First-principles data

We ran r2SCAN meta-GGA on TmNi2P2 [I4/mmm] and found that its real part of the dielectric function at 633 nm is 1.3 and its imaginary relative permittivity (2nk) at 633 nm is 13.